First-principles data

With vdW-DF3-opt1, we obtain for Ca2ScBiO6 (Fm-3m) a unit-cell volume of 543.2 Å³ and a number of atoms in the cell of 40.